Within r²SCAN, CoBe3 in Pmmn, #59 is found to have a cell volume V of 65.60 Å³ and a number of formula units Z of 2.